Computed values

Compound & Space group & Theory & Conventional cell volume [Å³] & Number of formula units Z & Volume per atom [Å³] \\
\hline
YTiGe & I4/mmm & r2SCAN meta-GGA & 254.0 & 4 & 21.17 \\